First-principles data

Within PBEsol, monoclinic Ga2PN [C2/m] (remark: doubtful: it relaxed to a cell whose proportions differ from the given one's by over 8%) is found to have a unit cell volume (16 atoms) of 247.9 Å³ and a volume per atom of 15.49 Å³.

CaMgBi3 [Pbcm] was studied in r2SCAN+rVV10, where its cell volume equals 583.8 Å³ and its number of formula units Z equals 4.

Within PBEsol, trigonal Sn3SSeTe [P3m1] is found to have a cell volume V of 161.2 Å³ and a number of atoms in the cell of 6.

Within PET-OMAD-S (machine-learned potential), tetragonal Cu8SnGe [P422] is found to have a unit cell volume of 138.7 Å³, a number of atoms in the cell of 10 and a volume per atom of 13.87 Å³.

Within B3LYP, Li2Ti3Pt2AuAl3 [Imm2] is found to have a volume of the unit cell (22 atoms) of 346.9 Å³.

Within r2SCAN, monoclinic SrPb5Te6 [C2/m] is found to have a unit cell volume (24 atoms) of 851.1 Å³.

Within HSEsol, RbGaF4 [P4/mbm] is found to have a conventional cell volume of 174.4 Å³, a number of formula units Z of 2 and a volume per atom of 14.53 Å³.

orthorhombic Ti5Si2O [Cmcm] was studied in r2SCAN, where its unit-cell volume equals 896.6 Å³ and its number of formula units Z equals 8.